First-principles data

## GaAl4Sb5 [#119]
PBEsol results
lowest q = 0 optical phonon frequency ν_opt (minus sign if imaginary): 46.83 cm-1
linear CTE α_avg (300 K): 3.550 10⁻⁶/K
Grüneisen parameter at 300 K: 0.434
Cp(300 K): 230.0 J/(mol K)
entropy at 298.15 K: 351.6 J/(mol K)

## Ti8Si [#164]
PET-OMat, harmonic, at constant volume, on a structure that the potential relaxed and DFT didn't results
harmonic heat capacity at 298 K by a learned potential: 207.0 J/(mol K)

## amorphous zirconium-copper (65 at.% Zr and 35 at.% Cu)
r²SCAN results
remark: a learned potential made the glass
vibrational entropy at 300 K: 4.62 k_B per atom
zero-point vibrational energy (ZPVE): 25.5 meV/atom

## ScHf2Sn [Cmcm], element: Sc
PBEsol, harmonic results
top-to-bottom frequency ratio of the lowest-lying gap in the PBEsol phonon spectrum (1 when there is no gap): 1
harmonic ZPVE at the GGA-PBEsol level: 24.2 meV/atom
vibrational contribution to the entropy at T = 298 K from DFT-PBEsol: 154.4 J/(mol K)
Sc-projected mean phonon frequency from PBEsol: 168 cm-1
PBEsol average force constant of scandium: 78 N/m
PBEsol rms displacement of Sc along one axis at 0 K: 0.0492 Å

## MgHf2In3 [#65]
r²SCAN results
hull distance: 0.0 meV/atom
cohesive energy of the solid: 3.86 eV per atom
total density of states (TDOS) at EF: 0.33 per eV per atom
unrenormalised electronic heat capacity coefficient: 4.74 mJ/(mol K²)
ρ: 9.42 g/cm^3
E_form (SOC): -0.257 eV per atom

## HfZrTiNi3PdAs4 [#6]
r²SCAN results
hull distance: 21 meV/atom
cohesive energy of the solid: 5.02 eV per atom
total density of states (TDOS) at EF: 0.13 per eV per atom
unrenormalised electronic heat capacity coefficient: 3.3 mJ/(mol K²)
ρ: 8.47 g/cm^3
E_form (SOC): -0.812 eV per atom

## BaVS3 [#221], at 2 GPa
PBEsol+DMFT results
electronic heat capacity coefficient: 8.240 mJ/(mol K²)

## LaNiRuAl2 [#129]
PBEsol+DMFT results
electronic heat capacity coefficient: 8.690 mJ/(mol K²)

## BaMgIn2Ge [#44]
r²SCAN results
hull distance: 60 meV/atom
cohesive energy of the solid: 2.96 eV per atom
total density of states (TDOS) at EF: 0.27 per eV per atom
unrenormalised electronic heat capacity coefficient: 3.15 mJ/(mol K²)
ρ: 5.59 g/cm^3

## ScNb2Mn3 [#123]
r²SCAN results
hull distance: 124 meV/atom
cohesive energy of the solid: 4.38 eV per atom
total density of states (TDOS) at EF: 0.73 per eV per atom
unrenormalised electronic heat capacity coefficient: 10.26 mJ/(mol K²)
ρ: 6.36 g/cm^3

## Co4Cu5 [I4/mmm]
PBEsol+DMFT results
electronic heat capacity coefficient: 172.08 mJ/(mol K²)

## NbPt [Pmma], +3.6% shear strain between [010] and [001]
PBEsol+DMFT results
electronic heat capacity coefficient: 4.126 mJ/(mol K²)

## ScTi [#164], periodic 2/2 multilayer
PBEsol+DMFT results
electronic heat capacity coefficient: 9.906 mJ/(mol K²)

## Co2B [I4/mcm]
PBEsol+DMFT results
electronic heat capacity coefficient: 32.85 mJ/(mol K²)
observed: Sommerfeld coefficient = 13.401 mJ/(mol K²)

## baddeleyite-type NbON [#14]
r²SCAN results
S_vib at 50 K: 1.2 J/(mol K)
S_vib at 100 K: 7.5 J/(mol K)
S_vib at 200 K: 26.4 J/(mol K)
S_vib at 298 K: 44.7 J/(mol K)
S_vib at 600 K: 87.9 J/(mol K)
S_vib at 1000 K: 123.6 J/(mol K)

## Ca4FeSn8 [#25]
r²SCAN results
hull distance: 134 meV/atom
cohesive energy of the solid: 3.38 eV per atom
total density of states (TDOS) at EF: 0.55 per eV per atom
unrenormalised electronic heat capacity coefficient: 16.9 mJ/(mol K²)
ρ: 5.60 g/cm^3
E_form (SOC): -0.373 eV per atom